Computed values

Sr₂ZnPdO₅ [Cmc2₁], Pd vacancy defect | r2SCAN with HSE06 band edges | number of unpaired electrons in the +1 charge state: 1 | number of unpaired electrons in the 0 charge state: 2 | number of unpaired electrons in the -1 charge state: 1 | number of unpaired electrons in the -2 charge state: 0.00 | number of unpaired electrons in the -4 charge state: 0.00